Simulation summary

compound	symmetry	functional	remark	ΔHf [eV/atom]
orthorhombic ordered Cd₀.₂₅Zn₀.₇₅Se₀.₅Te₀.₅	#25	PBEsol	-	-0.49
trigonal ordered PtSe₁.₅S₀.₅	#164	PET-OMat-S (machine-learned potential)	doubtful: it includes the strain energy of another functional's geometry	-0.38
monoclinic Pb₂ZnO₂Cl₂	#12	LDA	doubtful: it includes the strain energy of another functional's geometry	-1.45
cubic BaCaAgBi	#216	r²SCAN+rVV10	-	-0.69